Calculated properties

crystal, symmetry, system, functional, remark, result
tetragonal InGaAs₂(100) [zincblende (110)] on orthorhombic Sc₂S₃(001), -, -, r2SCAN+rVV10, -, work of separation 0.45 J/m²; shortest interfacial contact distance 2.76 Å; interfacial dipole 0.21 eV
triclinic Au₂In₅Sn₃, "P1, No. 1", -, r2SCAN meta-GGA, doubtful, N(E) within ~0.4 eV of E_F 0.384 states/eV per atom; mixing enthalpy with respect to Ccce AuSn₄ and Ccce AuIn₄ -11.84 meV per atom
Ca5Zn3, I4/mcm, -, r2SCAN meta-GGA, -, net spin moment 0.05 Bohr magnetons per atom
hexagonal CaAg₆Ga₄, "P6̄m2, No. 187", -, r2SCAN meta-GGA, -, "resistivity × MFP, worst axis 15.6 ×10⁻¹⁶ Ω m²"
hexagonal TlCu(CO₃)(OH), "P6₃/m, No. 176", -, r2SCAN+rVV10, -, B_0 33 GPa
beta-Si₃N₄, -, pair made of a C atom occupying a N lattice site and a Hf atom occupying a Si lattice site, r2SCAN meta-GGA, -, (+1/0) CTL above the VBM 0.44 eV; acceptor ionization energy (0/-1) 1.22 eV
rhombohedral Ca₄RhAg₂, "R3̄m, No. 166", -, r2SCAN meta-GGA, -, zz component of the Rh electric-field-gradient tensor in its principal axis system 1.05 ×10²¹ V/m²; asymmetry parameter of the electric field gradient at Rh 0.00; zz component of the Ag electric-field-gradient tensor in its principal axis system -2.02 ×10²¹ V/m²; asymmetry parameter of the electric field gradient at Ag 0.00
cubic ScRhZn₄(100) slab, "F4̄3m, No. 216", terminated by a half-occupied layer of Rh over 2 Zn, r2SCAN meta-GGA, -, electron work function 4.60 eV
tetragonal ReAlGe, "I4mm, No. 107", -, r2SCAN meta-GGA, "may be too low, without LO-TO splitting", maximum phonon wavenumber 414 1/cm
trigonal Rb₂KNb₃O₉, "P3m1, No. 156", -, r2SCAN meta-GGA, -, median energy of optical excitations 6.843 eV
triclinic Li₂CaNpCl₈, "P1̄, No. 2", -, r2SCAN+rVV10, -, magnetisation μ_0M 0.11 T
Pm-3n V3Si(100) on R-3 BaSnF6(01-12), -, -, r2SCAN+rVV10, -, shortest interfacial contact distance 1.98 Å; interfacial dipole 0.369 eV